Simulation summary

Task: estimate the r²SCAN result for monoclinic LiO$_{2}$Y (P2$_{1}$/c, monoclinic).
Answer: vibrational free energy (50 K) 64 meV/atom, vibrational free energy (100 K) 63 meV/atom, vibrational free energy (200 K) 55 meV/atom, vibrational free energy (298 K) 40 meV/atom, vibrational free energy (600 K) -44 meV/atom and vibrational free energy (1000 K) -211 meV/atom

Q: What does r2SCAN with HSE06 band edges give for Sc vacancy in YScO2(O2) (Cm) (remark: further charges may be stable)?
A: The unpaired electrons (charge -2) is 1 and the unpaired electrons (charge -3) is 0.00.

Task: estimate the r²SCAN result for oxyapatite (Ca$_{10}$O$_{25}$P$_{6}$).
Answer: largest electrons' part of the Pockels coefficient 0.54 pm/V

Task: estimate the r2SCAN+rVV10 with HSE06 band edges result for monoclinic Pt$_{6}$Si$_{5}$ (001) on tetragonal AgYTe$_{2}$ (100) (remark: this method failed a lab check: a barrier's change between two metals on one substrate).
Answer: electron barrier 1.12 eV and hole barrier 0.317 eV

Task: estimate the r²SCAN result for PtAg3 (Pm-3m).
Answer: superconducting temperature at other mu star (0.10) 0.00 K and superconducting temperature at other mu star (0.16) 0.00 K

Q: What does HSE give for Ca$_{2}$HfP$_{3}$SbZr (Pm, monoclinic) (+1% (001) biaxial strain, out-of-plane dimension fixed)?
A: The calculated band gap is 0.00 eV.

Q: What does GGA-PBEsol give for GaInSeTi$_{6}$ (F$\bar{4}$3m, cubic)?
A: The transverse speed of sound in a polycrystal is 2.714 km/s and the elastic Debye temperature is 346.9 K.

Task: estimate the HSE result for Va$_{V}$ (q = 0) in AgSrTe$_{3}$V (P2$_{1}$/m, monoclinic) (24-atom cell, chemical potentials of the pure elements) (remark: doubtful: it includes the strain energy of another functional's geometry).
Answer: formation energy 3.52 eV